First-principles data

r2SCAN run on Au7CdAl2 (P2_1) finished: cell volume V = 357.2 Å³, number of formula units Z = 2